{"formula": "PtCu6Zn", "sg": "P-6m2", "case": "Cd substituting for Cu (site 1 of 2), 1 in 18", "xc": "r2SCAN", "a [angstrom]": 5.205, "c lattice constant [angstrom]": 4.273, "mean distance between the dopant and its 12 nearest neighbours [angstrom]": 2.675, "change in average atomic volume [%]": 2.827}
{"formula": "MoSe1.943O0.057", "sg": "R3m", "case": "random alloy", "xc": "r2SCAN+rVV10", "average Mo–Se bond length [angstrom]": 2.53, "average Mo–O bond length [angstrom]": 2.06}
{"formula": "hexagonal Sn3Ag2Ca", "sg": "P6/mmm", "xc": "MACE-MPA-0 (machine-learned potential)", "V/N [Å^3/atom]": 26}
{"formula": "tetragonal Ag2CaSiTe4", "sg": "I-42m", "xc": "r2SCAN+rVV10", "remark": "has imaginary modes; without LO-TO splitting", "maximum zone-center phonon frequency (no LO-TO splitting) [cm⁻¹]": 348}
{"formula": "orthorhombic La2S2Te", "sg": "Immm", "xc": "AM05", "V/N [Å^3/atom]": 35}
{"formula": "tetragonal PdRuTi2", "sg": "P4/mmm", "xc": "r2SCAN", "V/N [Å^3/atom]": 15}
{"formula": "tetragonal Y2Ba3F12", "sg": "P4/mbm", "case": "at T = 300 K", "xc": "r2SCAN", "frequency at 50% cumulative lattice thermal conductivity for 100 nm grains [cm⁻¹]": 53, "frequency at 90% cumulative lattice thermal conductivity for 100 nm grains [cm⁻¹]": 362}
{"formula": "orthorhombic InAsS3", "sg": "Pnma", "case": "native arsenic interstitial", "xc": "HSE06", "charge-state transition level (+1/+3) referenced to the VBM [eV]": 1.59, "charge-state transition level (+1/+3) under the CBM [eV]": 0.07}
{"formula": "Cd3InAlS6", "sg": "R3m", "case": "on the lattice of Zn3InAlS6", "xc": "r2SCAN+D3(BJ)", "calculated minimum direct band gap [eV]": 0.433}
{"formula": "cubic Ir7Mg4Sb6", "sg": "Im-3m", "xc": "r2SCAN", "heat of formation [eV per atom]": -0.4}
{"formula": "orthorhombic In5Ag2Sr", "sg": "Immm", "xc": "r2SCAN", "shear modulus [GPa]": 22.4, "Young's modulus of elasticity [GPa]": 58.8, "Poisson's ratio σ": 0.31, "calculated density [g/cm3]": 7.24, "inverse volume compressibility [GPa]": 51.1, "universal elastic anisotropy (AU)": 0.14}
{"formula": "orthorhombic ZnK2Cl4", "sg": "Pna2_1", "case": "(010) face, top layer K, then 2 Cl, from the bulk band edges", "xc": "r2SCAN+rVV10", "E_vac − E_VBM [eV]": 6.7}
{"formula": "monoclinic ZrS2Br2", "sg": "C2/m", "xc": "rev-vdW-DF2", "harmonic mean of the directional hole effective masses [m0]": 2.235}
{"formula": "Nb3AsSe3", "sg": "P63/m", "xc": "r2SCAN", "heat of formation [eV per atom]": -1.0}
{"formula": "rhombohedral Fe3O8", "sg": "R-3m", "xc": "HSE06", "calculated Eg (direct) [eV]": 0.08, "calculated density [g/cm3]": 4.13, "signed distance to the hull of all other phases (positive above) [meV/atom]": 361}
{"formula": "orthorhombic CdSiP2", "sg": "Pna2_1", "case": "keeping the ZnSiP2 lattice", "xc": "PET-MAD-S 1.6 (machine-learned potential)", "lowest optical-branch frequency at the BZ center (negative for an imaginary mode) [cm⁻¹]": 43.86}
{"formula": "α-Nb2C", "sg": "Pnma", "case": "(101) face, top layer Nb, then Nb and Nb", "xc": "r2SCAN", "vacuum work function [eV]": 3.6}
{"formula": "Ca3Ni6PdB2", "sg": "R-3m", "xc": "r2SCAN", "stiffness coefficient c11 [GPa]": 199, "stiffness coefficient c12 [GPa]": 73.6, "stiffness coefficient c13 [GPa]": 68.1, "stiffness coefficient c33 [GPa]": 209, "stiffness coefficient c44 [GPa]": 46.6, "stiffness coefficient c14 [GPa]": 7.8}
{"formula": "glaserite-type Rb3LuP2O8", "xc": "r2SCAN shifted to the HSE06 gap", "no(589 nm)": 1.65, "refractive index at 589 nm for light polarized along c": 1.64}
{"formula": "tetragonal PtW8", "sg": "I4/mmm", "xc": "SevenNet-l3i5 (machine-learned potential)", "Voigt–Reuss–Hill shear modulus [GPa]": 79.34, "polycrystalline Young's modulus (Hill) [GPa]": 218.1, "C11 [GPa]": 365.4, "C12 [GPa]": 263.0, "C13 [GPa]": 248.5, "C33 [GPa]": 353.9}
{"formula": "MnSn15Te16", "sg": "Im-3m", "case": "(211) surface", "xc": "r2SCAN+rVV10", "surface energy per unit area [J m-2]": 0.4}
{"formula": "Er2CrS4", "sg": "Pca21", "xc": "r2SCAN", "Er 5d orbital occupancy per atom": 1.8, "Cr 3d orbital occupancy per atom": 4.7, "occupied Cr 3d band center relative to the valence band maximum [eV]": -2.09, "S 3p orbital occupancy per atom": 4.8, "occupied S 3p band center relative to the valence band maximum [eV]": -3.86}
{"formula": "orthorhombic RuZnCsF6", "sg": "Imma", "xc": "HSE06", "largest absolute integrated magnetization in any Ru atomic sphere [Bohr magnetons]": 0.65}
{"formula": "trigonal ordered MgTe0.8S0.2", "sg": "P3m1", "xc": "r2SCAN", "remark": "signs depend on the cell's orientation", "SHG tensor component d33 [pm/V]": -5.79, "SHG tensor component d31 [pm/V]": 3.74, "SHG tensor component d22 [pm/V]": -0.30}